DFT results

| Compound | Space group | Case | Theory | Result |
|---|---|---|---|---|
| Fe8Pt | I4/mmm | - | r2SCAN meta-GGA | computed band gap Eg 0.00 eV |
| Sc3Zr5 | Pmm2 | - | r2SCAN meta-GGA | V/N 23.9 Å³ per atom |
| Pd2CuGe | Fm-3m | - | BEEF-vdW | density of electronic states g(E) within roughly 0.2 eV on either side of the Fermi level 0.514 states/eV per atom; mean carrier speed at the Fermi energy 6.579 10⁵ m/s; modulus of rigidity (Hill average) 17.86 GPa; Young's modulus (Voigt–Reuss–Hill average) 51.24 GPa; elastic modulus C11 133.0 GPa; elastic modulus C12 130.3 GPa |
| Ge6S3Se2Te | Cm | +1.2% biaxial strain in the (001) plane | DFT (PBEsol) | V/N 21.8 Å³ per atom |
| Mg2Sn2As3P | C2 | temperature: 900, bands: hse06, carriers: electrons, doping: 19 | phonons at Γ and the response to a field (r2SCAN) | εs (AMSET input) 11.7; effective polar optical phonon energy 34 meV |
| MnRuBi2P2 | Pm | - | SCAN | density of electronic states g(E) within roughly 0.4 eV on either side of the Fermi level 0.373 states/eV per atom; spin polarisation in the vicinity of the Fermi level -1.70 %; maximum site-projected spin moment 3.366 Bohr magnetons |
| Rb2SiH5F | I4mm | (100) surface, 11.4 Å film | PET-MAD-S 1.6+D3(BJ) (machine-learned potential) | surface energy σ 0.30 J m-2 |
| Y6InAl2 | Immm | - | r2SCAN meta-GGA | imaginary part of the interband dielectric function at 0.5 eV 52; imaginary part of the interband dielectric function at 0.75 eV 44; imaginary part of the interband dielectric function at 1 eV 39; imaginary part of the interband dielectric function at 1.25 eV 31; imaginary part of the interband dielectric function at 1.5 eV 23; imaginary part of the interband dielectric function at 2 eV 14 |
| Ca3Mg4In4 | Immm | - | r2SCAN meta-GGA | zz component of the Mg electric-field-gradient tensor in its principal axis system -0.62 ×10²¹ V/m²; Mg quadrupolar asymmetry parameter ηQ 0.32; magnitude of CQ(Mg) 2.97 MHz; highest Mg NQR frequency 0.874 MHz |
| palladium | - | temp. 300 K | r2SCAN meta-GGA | median phonon mean free path for heat conduction 11 nm; median speed of heat-carrying phonons 2.1 km/s; τ_median of heat-conducting phonons 4.2 ps |
| RbTlCaCl4 | I4mm | - | r2SCAN+rVV10 | n-type DOS effective mass 3.6 m₀; NC (300 K) 1.7e+20 cm⁻³; splitting between the lowest and second-lowest conduction bands 0.80 eV; effective mass of a hole (m*h) 3.3 m₀; density of states effective mass of holes 6.9 m₀; Nv at 300 K 4.6e+20 cm⁻³ |
| m-zirconium dioxide | - | Al_Zr–N_O pair | r2SCAN meta-GGA | lowest energy found relative to the nearest-neighbour configuration for defects 3.88 Å apart in charge state -2 -0.21 eV; lowest energy found relative to the nearest-neighbour configuration for defects 4.05 Å apart in charge state -2 -0.09 eV; lowest energy found relative to the nearest-neighbour configuration for defects 4.27 Å apart in charge state -2 -0.24 eV; lowest energy found relative to the nearest-neighbour configuration for defects 4.4 Å apart in charge state -2 -0.22 eV; lowest energy found relative to the nearest-neighbour configuration for defects 4.47 Å apart in charge state -2 -0.10 eV; lowest energy found relative to the nearest-neighbour configuration for defects 4.52 Å apart in charge state -2 -0.21 eV |